Computed values

| crystal | symmetry | system | method | result |
|---|---|---|---|---|
| tetragonal Ru₂MgSi₂ | I4/mmm | - | DFT-r2SCAN | energy above hull 33 meV/atom; cohesive energy 5.27 eV/atom; states at Fermi level 0.19 per eV per atom; unenhanced Sommerfeld coefficient 2.30 mJ/(mol K²); density 5.99 g/cm³ |
| ScCo2CSi | Fmm2 | - | PBEsol+DMFT | electronic heat capacity coefficient γ 9.500 mJ/(mol K²) |
| inverse Heusler NiMn₂Ge | - | - | DFT-r2SCAN | energy above hull 77 meV/atom; cohesive energy 3.94 eV/atom; states at Fermi level 0.52 per eV per atom; unenhanced Sommerfeld coefficient 4.96 mJ/(mol K²); density 7.76 g/cm³ |
| orthorhombic Pd₂NiTe₂ | Ibam | element: Te | PBEsol, harmonic | ratio of the lowest phonon gap's upper edge to its lower (1 if there is no gap) by PBEsol 1; zero-point energy by PBEsol 24.1 meV per atom; vibrational entropy at 298 K by PBEsol 198.0 J/(mol K); mean frequency of Te's vibrations by PBEsol 127 cm⁻¹; mean force constant of Te by PBEsol 140 N/m; root-mean-square displacement of Te along one axis at 0 K by PBEsol 0.036 Å |